First-principles data

- La$_{3}$Al$_{4}$Si$_{4}$ (#71): r2SCAN meta-GGA density 4.50 g/cm³
- amorphous Ga46In35Sn19 oxide: r²SCAN+rVV10 (remark: a learned potential made the glass) density 6.12 g/cm³
- glassy 27.1La$_{2}$O$_{3}$·25.4Lu$_{2}$O$_{3}$·16.9Al$_{2}$O$_{3}$·30.5HfO$_{2}$: r²SCAN+rVV10 (remark: a learned potential made the glass) density 7.28 g/cm³
- NiPtO2 (R-3m): r2SCAN meta-GGA density 11.15 g/cm³, energy above competing phases -86 meV/atom, cohesive energy 4.93 eV/atom, states at Fermi level 0.41 per eV per atom
- Na2PdH2 (I4/mmm): r2SCAN meta-GGA density 3.63 g/cm³, energy above competing phases -37 meV/atom, cohesive energy 2.51 eV/atom, states at Fermi level 0.07 per eV per atom
- Pb$_{2}$AlOsO$_{6}$ (#225): r2SCAN meta-GGA density 10.25 g/cm³, energy above competing phases 87 meV/atom, cohesive energy 5.12 eV/atom
- 1T-germanium disulphide: r²SCAN+rVV10 density 3.82 g/cm³, energy above competing phases 114 meV/atom, cohesive energy 3.69 eV/atom; vs expt.: GeS2 (orthorhombic, Fdd2): density = 2.942 g/cm³ (287 K); GeS2 (phase not stated): cohesive energy = 3.63 eV per atom (heats of formation)
- Sc$_{16}$Sb$_{15}$Te (#229): r²SCAN+rVV10 density 5.51 g/cm³, energy above competing phases -2 meV/atom, cohesive energy 4.65 eV/atom, states at Fermi level 0.17 per eV per atom
- glassy Ge$_{13}$Te$_{32}$Se$_{55}$: r²SCAN+rVV10 (remark: a learned potential made the glass) density 4.81 g/cm³
- TiRuSi (Ima2): r2SCAN meta-GGA density 6.95 g/cm³
- Y$_{4}$Sn$_{2}$Se$_{5}$ (#71): r2SCAN meta-GGA density 5.50 g/cm³, energy above competing phases 73 meV/atom, cohesive energy 4.95 eV/atom, states at Fermi level 0.23 per eV per atom
- glassy 20.1Ga$_{2}$O$_{3}$·39ZnO·31.2SnO$_{2}$·9.7In$_{2}$O$_{3}$: r²SCAN+rVV10 (remark: a learned potential made the glass) density 5.978 g/cm³, Young's modulus 114.156 GPa, mean coordination of the cations 4.988, mean bond length 2.011 Å, formation energy -1.790 eV/atom
- Ba8In6O17 (C2/m): r2SCAN meta-GGA density 6.22 g/cm³, energy above competing phases 80 meV/atom, cohesive energy 4.85 eV/atom
- BaCoF$_{4}$ (#140): r²SCAN+U density 4.52 g/cm³; vs expt.: BaCoF4 (Cmc21): density = 4.98 g/cm³ (single crystal)
- Ba3Sn3N4 (P-1): r2SCAN meta-GGA density 5.36 g/cm³, energy above competing phases 52 meV/atom, cohesive energy 4.07 eV/atom, states at Fermi level 0.24 per eV per atom
- glassy Hf$_{0.75}$Si$_{0.25}$O$_{0.8}$N$_{0.8}$: r²SCAN+rVV10 (remark: a learned potential made the glass) density 8.41 g/cm³
- amorphous Al37Ta32Si31 oxide: a learned potential density 4.054 g/cm³, number density 67.136 atoms/nm³, mean coordination of the cations 4.446
- glassy 88.3HfO$_{2}$·11.7La$_{2}$O$_{3}$: r²SCAN+rVV10 (remark: a learned potential made the glass) density 8.70 g/cm³
- AgMoPO$_{4}$F$_{2}$ (#82): r²SCAN+rVV10 density 4.34 g/cm³, energy above competing phases 40 meV/atom, cohesive energy 5.00 eV/atom
- W2MoTe6 (P-6m2): r²SCAN+rVV10 density 8.54 g/cm³
- amorphous Si42Al39B19 oxide: r²SCAN+rVV10 (remark: a learned potential made the glass) density 2.401 g/cm³, Young's modulus 77.132 GPa, mean coordination of the cations 3.916, mean bond length 1.650 Å, formation energy -2.942 eV/atom
- ScZrNb3C3N2 (R3m): r2SCAN meta-GGA density 6.94 g/cm³, energy above competing phases 30 meV/atom, cohesive energy 7.34 eV/atom, states at Fermi level 0.28 per eV per atom
- VPdGa$_{2}$ (#123): r2SCAN meta-GGA density 8.714 g/cm³, mean distance to the nearest neighbour 2.683 Å, lattice constant a 2.771 Å, lattice constant c 7.364 Å, mean distance from the Pd site to its 12 nearest neighbours 2.708 Å
- U$_{3}$HfSb$_{5}$ (#193): r²SCAN+rVV10 density 10.7 g/cm³